When XeNO3F (P2_1/c, no. 14) is calculated with r²SCAN+rVV10, the energy above hull is 176 meV/atom, the cohesive energy is 2.59 eV/atom, the density is 3.74 g/cm³ and the formation energy with spin-orbit coupling is -0.228 eV/atom.

When NiTcCl6 (P-31m) is calculated with r²SCAN+U+rVV10, the energy above hull is 28 meV/atom and the density is 3.23 g/cm³.

When CrCaO4 (Cmcm, no. 63) is calculated with DFT-r2SCAN, the energy above hull is 22 meV/atom, the cohesive energy is 5.33 eV/atom and the density is 3.17 g/cm³. Experiment gives CrCaO4 (I41/amd) a density of 3.22 g/cm³ (293 K).

When Ti2ON2 (P1, no. 1) is calculated with DFT-r2SCAN, the energy above hull is 66 meV/atom, the cohesive energy is 6.48 eV/atom and the density is 4.43 g/cm³.

We ran DFT-r2SCAN on Sr2CuB2O6 (C2/m, no. 12) and found that its energy above hull is 7 meV/atom, its cohesive energy is 5.97 eV/atom and its density is 4.52 g/cm³.

When NaV3O14S2 (R32, no. 155) is calculated with DFT-r2SCAN, the energy above hull is 43 meV/atom, the cohesive energy is 5.04 eV/atom and the density is 3.14 g/cm³.

We ran DFT-r2SCAN on TiSc3Ag3Se8 (R-3m, no. 166) and found that its energy above hull is 48 meV/atom, its cohesive energy is 4.28 eV/atom and its density is 5.49 g/cm³.

When Cs2PoBr2Cl4 (I4/mmm, no. 139) is calculated with r²SCAN+rVV10, the energy above hull is 3 meV/atom, the cohesive energy is 2.93 eV/atom, the density is 4.28 g/cm³ and the formation energy with spin-orbit coupling is -1.515 eV/atom.

We ran r²SCAN+U+rVV10 on AuFe2TlI8 (C2/m, no. 12) and found that its energy above hull is 130 meV/atom, its density is 5.36 g/cm³ and its formation energy with spin-orbit coupling is -0.205 eV/atom.

We ran r²SCAN+U+rVV10 on CsCuMnCl5 (C2/c) and found that its energy above hull is 92 meV/atom and its density is 3.33 g/cm³.

We ran r²SCAN+U on Ni6LiO6F (I4/mmm, no. 139) and found that its energy above hull is 30 meV/atom and its density is 6.20 g/cm³.

We ran r²SCAN+rVV10 on C10H17NO (P-1) and found that its energy above hull is 164 meV/atom, its cohesive energy is 4.42 eV/atom and its density is 1.24 g/cm³.

When AgAsP2Se6 (R-3, no. 148) is calculated with r²SCAN+rVV10, the energy above hull is 0.0 meV/atom, the cohesive energy is 3.09 eV/atom and the density is 4.90 g/cm³.

When C26H24CoN10O4S4 (P-1, no. 2) is calculated with r²SCAN+rVV10, the energy above hull is 237 meV/atom, the cohesive energy is 4.94 eV/atom and the density is 1.69 g/cm³.

We ran r²SCAN+rVV10 on C7H9AgF4O4S2 (P-1, no. 2) and found that its energy above hull is 245 meV/atom, its cohesive energy is 4.38 eV/atom and its density is 2.35 g/cm³.

We ran r²SCAN+rVV10 on Cs6SBr4 (R-3c, no. 167) and found that its energy above hull is 66 meV/atom, its cohesive energy is 3.02 eV/atom and its density is 3.89 g/cm³.

We ran DFT-r2SCAN on TaLuO4 (P2_1/c, no. 14) and found that its energy above hull is 20 meV/atom, its cohesive energy is 7.45 eV/atom, its density is 9.60 g/cm³ and its formation energy with spin-orbit coupling is -3.500 eV/atom. As measured, TaLuO4 (phase not stated) has a density of 9.75 g/cm³.

We ran DFT-r2SCAN on Cu2CaO3 (Pmmn, no. 59) and found that its energy above hull is 36 meV/atom, its cohesive energy is 4.63 eV/atom and its density is 4.89 g/cm³.

We ran DFT-r2SCAN on Np3Tl2KO12 (R-3m, no. 166) and found that its energy above hull is 71 meV/atom, its cohesive energy is 5.25 eV/atom, its density is 7.16 g/cm³ and its formation energy with spin-orbit coupling is -2.378 eV/atom.

We ran DFT-r2SCAN on PbTl3K3O8 (R-3m, no. 166) and found that its energy above hull is 0.0 meV/atom, its cohesive energy is 3.45 eV/atom, its density is 7.06 g/cm³ and its formation energy with spin-orbit coupling is -1.123 eV/atom.

When CeRaO3 (Imma, no. 74) is calculated with DFT-r2SCAN, the energy above hull is 0.0 meV/atom, the cohesive energy is 6.16 eV/atom, the density is 7.75 g/cm³ and the formation energy with spin-orbit coupling is -3.372 eV/atom.

We ran DFT-r2SCAN on CuHgF3 (P-1) and found that its energy above hull is 51 meV/atom, its cohesive energy is 2.99 eV/atom, its density is 6.75 g/cm³ and its formation energy with spin-orbit coupling is -1.585 eV/atom.

We ran r²SCAN+U on CoNa2O3 (C2/m, no. 12) and found that its energy above hull is 43 meV/atom and its density is 4.21 g/cm³.

When RbCo(SeO4)2 (P-1) is calculated with r²SCAN+U, the energy above hull is 13 meV/atom and the density is 3.89 g/cm³.